Simulation summary

| formula | symmetry | method | result |
|---|---|---|---|
| Sc2MnFeGe2C | Cm | r²SCAN | C44 103 GPa; C55 66.7 GPa; C66 64.7 GPa; C15 13.5 GPa; C25 0.9 GPa; C35 1.8 GPa |
| C18H18N8NiO2 | P-1 | r2SCAN+rVV10 | C44 8.2 GPa; C55 13.3 GPa; C66 8.5 GPa; C14 -6.1 GPa; C15 7.8 GPa; C16 -1.0 GPa |